r²SCAN with HSE06 band edges gives Er on Sr's site in SrTaF7 in P21/m (remark: further charges may be stable) an emission width at 300 K (hole capture at charge 0) of 0.75 eV. r²SCAN gives the (110) TaVB3 surface in No. 63 (outermost layer Ta, subsurface V) a tensile surface stress averaged over directions of 2.9 N/m. r²SCAN+rVV10 with HSE06 band edges gives a H interstitial in α-stannous selenide in No. 62 a transition level above valence band (+1/-1) of 0.73 eV and a transition level below conduction band (+1/-1) of 0.31 eV. r²SCAN with spin–orbit coupling gives n-type carriers in InSbS in No. 12 a Seebeck coefficient at 900 K (doping 1e+18 per cm³) of -532 μV/K, a Seebeck coefficient at 900 K (doping 1e+19 per cm³) of -340 μV/K, a Seebeck coefficient at 900 K (doping 1e+20 per cm³) of -181 μV/K and a Seebeck coefficient at 900 K (doping 1e+21 per cm³) of -103 μV/K.